We ran DFT-LDA on Mg2SnCdSe4 (C2/m) and found that its unit cell volume is 354.1 Å³, its number of atoms in the cell is 16 and its volume per atom is 22.13 Å³.
When F2 K1 (I4/mmm) is calculated with HSE06 hybrid DFT, the unit cell volume (Z = 2) is 103.4 Å³.
We ran GAM on Al1 Nd1 Si2 (P-3m1) and found that its unit cell volume is 161.0 Å³, its number of atoms in the cell is 8 and its volume per atom is 20.13 Å³.
When Sb1 Se1 Si1 (P4/nmm) is calculated with rev-vdW-DF2, the unit cell volume is 135.7 Å³, the number of formula units Z is 2 and the volume per atom is 22.62 Å³.
We ran DFT (PBEsol) on Au2 Ge1 Mn1 S4 (I-42m) and found that its unit cell volume is 334.8 Å³, its number of atoms in the cell is 16 and its volume per atom is 20.92 Å³.
When Li1 O6 Ti2 Y1 (R3) is calculated with r2SCAN meta-GGA, the unit cell volume (hexagonal axes) is 327.6 Å³ and the number of formula units Z is 3.
We ran HSE06 hybrid DFT on Al4 S1 Sb4 Zn1 (R3m) and found that its unit cell volume (hexagonal axes, Z = 3) is 830.2 Å³ and its volume per atom is 27.67 Å³.
When Dy2 Ni4 Sn7 Tm2 (I4/mmm) is calculated with DFT (PBE), the unit cell volume (60 atoms) is 1233 Å³.
We ran optB88-vdW on Nb1 O1 (Pm-3m) and found that its unit cell volume (6 atoms) is 75.82 Å³ and its volume per atom is 12.64 Å³.
When In3Ga2P5 (Imm2) is calculated with HSE06 hybrid DFT, the unit cell volume is 469.0 Å³, the number of atoms in the cell is 20 and the volume per atom is 23.45 Å³.
When U3O8 (Cmcm) is calculated with r2SCAN+U, the unit cell volume is 679.8 Å³ and the number of formula units Z is 4.
When Sr2PtNiO6 (R-3) is calculated with r2SCAN meta-GGA, the unit cell volume (hexagonal axes, Z = 3) is 350.4 Å³ and the volume per atom is 11.68 Å³.
When O6 Sn1 Sr2 Ti1 (P4/mmm) is calculated with rigid-ion Morse (force field), the unit cell volume (10 atoms) is 127.5 Å³.
We ran r2SCAN meta-GGA on Mg1 O6 Pt3 (Cmmm) and found that its unit cell volume (Z = 2) is 225.2 Å³.
When Mg1 Y1 (P-6m2) is calculated with r2SCAN meta-GGA, the unit cell volume (6 atoms) is 172.1 Å³.
When B3 Ga1 Ta3 (Imm2) is calculated with GAM (remark: doubtful: it relaxed to a cell whose proportions differ from the given one's by over 8%), the unit cell volume (14 atoms) is 162.2 Å³.
We ran r2SCAN meta-GGA on W8Sn (I4/mmm) and found that its unit cell volume is 295.0 Å³ and its number of formula units Z is 2.
We ran DFT (PBEsol) on Pt2 Rh1 Sc4 Zn1 (R-3m) and found that its unit cell volume (hexagonal axes) is 411.6 Å³ and its number of atoms in the cell is 24.
When Si1 Ti1 (Fm-3m) is calculated with PET-OMat-S (machine-learned potential), the unit cell volume is 132.1 Å³ and the number of formula units Z is 4.
When Ir2 Pd3 Ru1 Zn6 (Cmmm) is calculated with HSE06 hybrid DFT, the unit cell volume (24 atoms) is 332.0 Å³ and the volume per atom is 13.83 Å³.
We ran DFT (PBEsol) on S2 Ti1 V1 (P-31m) and found that its unit cell volume is 163.2 Å³ and its number of atoms in the cell is 12.
We ran HSEsol on Ag1 Si1 (Immm) and found that its unit cell volume (Z = 4) is 138.5 Å³.
When full-Heusler MnIr2Si is calculated with DFT (PBEsol), the unit cell volume is 212.2 Å³, the number of formula units Z is 4 and the volume per atom is 13.26 Å³.
When Cl7 Te1 W1 (C2/m) is calculated with r2SCAN+rVV10, the unit cell volume (36 atoms) is 940.3 Å³.